DFT results

compound; symmetry; method; crystal density [g/cm^3]
tetragonal AlGe2La5; I4/mcm; r2SCAN; 5.99